Calculated properties

We ran HSE06+D3(BJ) on C10H8ClP3 (space group P-1) and found that its volume of the unit cell (44 atoms) is 563.9 Å³.
When Hf5GaSn3 (space group P63/mcm) is calculated with PBE, the volume of the conventional unit cell is 382.6 Å³ and the number of atoms in the cell is 18.
We ran SCAN on SrCdO2 (space group P4/mmm) and found that its conventional cell volume is 62.59 Å³, its number of atoms in the cell is 4 and its volume per atom is 15.65 Å³.
When CsTi2CP (space group P4mm) is calculated with PET-OMat-S (machine-learned potential), the unit cell volume (Z = 1) is 125.2 Å³.
We ran optB88-vdW on PtSeO4 (space group Cmcm) and found that its cell volume V is 292.7 Å³ and its number of formula units Z is 4.
We ran LDA on Ga4PAs3 (space group P3m1) and found that its unit cell volume is 173.8 Å³ and its number of formula units Z is 1.
When Ta2Al (space group P63/mmc) is calculated with PBEsol, the cell volume is 100.5 Å³ and the number of atoms in the cell is 6.
When chromium antimony triselenide (space group Pnma) is calculated with r²SCAN+rVV10, the volume of the conventional unit cell is 470.0 Å³, the number of formula units Z is 4 and the volume per atom is 23.50 Å³.
When Rb2GdScS4 (space group P-3m1) is calculated with r²SCAN+rVV10, the volume of the unit cell is 205.9 Å³, the number of atoms in the cell is 8 and the volume per atom is 25.74 Å³.
When RuGe2 (space group Cmce) is calculated with HSE06, the unit cell volume is 381.6 Å³, the number of formula units Z is 8 and the volume per atom is 15.90 Å³.
We ran WC on Al2GaB6 (space group R-3m) and found that its volume of the conventional unit cell (hexagonal axes) is 238.4 Å³ and its number of atoms in the cell is 27.
When NiFe2CrO6 (space group R3) is calculated with r2SCAN, the unit-cell volume (hexagonal axes, Z = 3) is 289.8 Å³.
We ran r2SCAN on LuV2Si2C (space group P4/mmm) and found that its conventional cell volume (Z = 1) is 84.72 Å³ and its volume per atom is 14.12 Å³.
When tetragonal perovskite barium metatitanate is calculated with HSE06+D3, the cell volume V (5 atoms) is 61.95 Å³.
When ordered Ga0.5Al0.5Sb (space group I-42d) is calculated with r2SCAN, the unit cell volume (16 atoms) is 466.4 Å³.
When TiRhCu2 (space group P4/nmm) is calculated with MACE-MPA-0 (machine-learned potential), the unit cell volume is 110.1 Å³ and the number of atoms in the cell is 8.
When iodine(III) fluoride (space group P-1) is calculated with HSE06+D3, the unit cell volume (Z = 2) is 147.1 Å³ and the volume per atom is 18.39 Å³.
We ran PBE on tausonite (strontium titanium trioxide) and found that its unit cell volume is 61.33 Å³ and its number of atoms in the cell is 5.
We ran r2SCAN on Cs4PdSn4 (space group I222) and found that its conventional cell volume (18 atoms) is 805.3 Å³ and its volume per atom is 44.74 Å³.
We ran PET-OMat-S (machine-learned potential) on quicksilver (space group P63/mmc) and found that its unit cell volume (2 atoms) is 65.28 Å³.
We ran r²SCAN+D3(BJ) on MgSnSeTe (space group P-6m2) (remark: doubtful) and found that its unit-cell volume is 283.2 Å³ and its number of atoms in the cell is 8.
We ran HSE06 on Y6InBiO2 (space group Fm-3m) and found that its unit cell volume is 872.4 Å³ and its number of formula units Z is 4.
We ran r²SCAN+rVV10 on Pb6CuTi5O17 (space group P4mm) and found that its unit cell volume is 383.1 Å³ and its number of formula units Z is 1.
We ran r²SCAN+rVV10 on Bi4Te5 (space group P-3m1) and found that its volume of the unit cell is 307.2 Å³, its number of formula units Z is 1 and its volume per atom is 34.13 Å³.